formula; space group; system; method; remark; result; lab value
InZnHf4N2; P-6m2, No. 187; -; SevenNet-0 (machine-learned potential); -; frequency of the lowest Γ-point optical mode (negative values denote imaginary frequencies) 36.58 cm-1; -
AlTa3C(011) surface; Cmcm, No. 63; -; DFT (PBEsol); -; surface energy σ 2.85 J/m^2; -
Fr2MoCuI6; Fm-3m; at 1 GPa; r2SCAN meta-GGA; not the ground state; net spin moment 0.30 Bohr magnetons per atom; -
AlSnS2; I4/mcm; -; r2SCAN+SOC; -; volume 23.9 Å3/atom; -
Be2MgP2; P-3m1, No. 164; holes; HSE06 with spin–orbit coupling; -; (PF/τ)_max (600 K, abs(S) ≥ 100 μV/K) 22 ×10¹⁰ W/(m K² s); -
CsSbSe2; P21/c, No. 14; -; r2SCAN+rVV10; -; "convex hull distance ΔE_hull 0.0 meV/atom; cohesion energy 3.09 eV per atom; density 4.87 g cm⁻³; SOC-corrected formation energy -0.844 eV per atom"; density = 4.92 g/cm³ (direct density measurement)
PbTl3I5; P212121, No. 19; -; r2SCAN+rVV10; -; "occupation n_6s per Tl atom 1.9; occupied Tl 6s band center relative to the valence band maximum -3.89 eV; occupation n_6p per Tl atom 1.0; occupation n_6s per Pb atom 2.0; occupied Pb 6s band center relative to the valence band maximum -7.04 eV; occupation n_6p per Pb atom 1.5"; -
Nb3TiO6; R-3, No. 148; -; r2SCAN+U; -; "Fröhlich coupling constant α for electrons 1.72; electron polaron binding energy Ep 120 meV; average LO phonon energy 68 meV"; -
Co6YbGe6; P6/mmm, No. 191; -; r2SCAN meta-GGA; -; "ytterbium 5d density of states at the Fermi energy per eV per ytterbium atom 0.21; ytterbium 4f density of states at the Fermi energy per eV per ytterbium atom 0.89; cobalt 3d density of states at the Fermi energy per eV per cobalt atom 0.69; germanium 4s density of states at the Fermi energy per eV per germanium atom 0.022; germanium 4p density of states at the Fermi energy per eV per germanium atom 0.16"; -
InRhO3; Pnma; -; r2SCAN with spin–orbit coupling; The undoped crystal's own electrons and holes change the coefficient by 10 μV/K or more up to 10¹⁹ per cm³ at 900 K, and the second set's often at heavier doping and lower temperature too. Those values, of which some even have their sign reversed, hang on the gap, and on giving electrons and holes the same relaxation time. r2SCAN usually makes a gap too narrow. HSE06 gives these bands a gap of 2.17 eV; "electrical conductivity per relaxation time σ/τ of the undoped material at 600 K 0.0011 ×10¹⁸ per Ω m s; electrical conductivity per relaxation time σ/τ of the undoped material at 900 K 0.048 ×10¹⁸ per Ω m s"; -
InAu5Sb2; P21/m, No. 11; -; r2SCAN meta-GGA; -; "EFG Vzz (In) -12.4 ×10²¹ V/m²; EFG asymmetry parameter η at the In site 0.08; absolute value of the nuclear quadrupole coupling constant of indium 232 MHz; frequency of the uppermost In NQR line 38.7 MHz; EFG Vzz (Sb) 10.6 ×10²¹ V/m²; EFG asymmetry parameter η at the Sb site 0.11"; -
Al2Na2SSe3; C2, No. 5; with the lattice vectors of Ag2Al2SSe3; r2SCAN+D3(BJ)-ATM; -; calculated band gap 3.82 eV; -
Ba3SrS4; P4/mmm, No. 123; -; PET-OMat-S (machine-learned potential); -; "frequency of the lowest Γ-point optical mode (negative values denote imaginary frequencies) 46.92 cm-1; lattice thermal conductivity (κxx + κyy + κzz)/3 at 300 K 3.850 W/m·K; κL (⊥ c, 300 K) 3.966 W/m·K; lattice thermal conductivity in the c direction at 300 K 3.619 W/m·K; isotropic average of the lattice thermal conductivity tensor at 300 K in the absence of isotopic disorder 3.862 W/m·K"; -
Pa2BiTl3O9; P-3m1, No. 164; -; r2SCAN meta-GGA; -; "in-plane electron effective mass m*ab 4.7 m0; electron effective mass me* along the c direction 32 m0"; -
InHgSeCl; P3m1, No. 156; -; r2SCAN+rVV10; -; "shortest In–Cl distance 2.33 Å; shortest In–Se distance 2.61 Å; shortest Hg–Cl distance 3.52 Å"; -
AuLaOS; P21, No. 4; -; r2SCAN shifted to the HSE06 gap; -; "direct absorption onset at α = 1 μm⁻¹ 3.44 eV; calculated offset of the absorption onset above the band gap 0.21 eV; direct absorption onset at α = 10 μm⁻¹ 3.66 eV; direct contribution to the absorption coefficient at 589 nm 0.00 per μm; η_max of an ideal 0.5 μm thick solar cell (direct transitions only) 1.4 %"; -